| Crystal | Symmetry | Case | Theory | Result |
|---|---|---|---|---|
| RbCu2F4 | C2/c | - | r2SCAN+U | largest local spin moment inside an integration sphere 0.72 μB; energy change from the most favourable altermagnetic order to the most favourable competing order -25 meV per magnetic atom |
| La$_5$GaTe$_8$ | I$\bar{4}$ | - | HSE06 + SOC | S$_{undoped}$(900 K) -112 uV/K |
| KAlPo$_2$ | I4/mcm | - | r2SCAN+rVV10 shifted to the HSE06 gap | calculated offset of the absorption onset above the band gap 0.61 eV; direct-transition absorption onset at α = 10 × 10⁴ cm⁻¹ 2.84 eV; α$_{direct}$ at λ = 589 nm 0.00 per μm; photovoltaic efficiency limit of a 0.5 μm film from direct optical transitions 9.2 % |
| SrYAgSeS$_2$ | Cmcm | - | r2SCAN + SOC | VB spin splitting 0.00 meV; valence-band linear Rashba/Dresselhaus spin-splitting coefficient 0.00 eV Å; energy separation of the spin-split conduction bands 0.00 meV; k-linear conduction-band spin-splitting coefficient 0.00 eV Å |
| Sc$_3$P(010) slab | Pnma | 8.3 Å film | DFT-HSE06 | mean density of states in a window of roughly ±0.2 eV centred on E$_F$ 0.719 states/eV per atom |
| V2O3(SeO4)2 | C2/c | Co on V's site | DFT-HSE06 | (+1/−1) level relative to the valence band maximum 2.26 eV; (+1/−1) level's depth below the conduction band minimum 1.47 eV |
| Sr2Ag3Au | Cm | - | DFT-r2SCAN | (ρλ)_max (worst transport axis) 25.3 ×10⁻¹⁶ Ω m² |
| SrTeO$_3$ | P2$_1$/c | conduction-band electrons | HSE06 + SOC | maximum S²σ/τ at room temperature 7.0 ×10¹⁰ W/(m K² s); maximum S²σ/τ at 600 K 15 ×10¹⁰ W/(m K² s); maximum S²σ/τ at 900 K 21 ×10¹⁰ W/(m K² s) |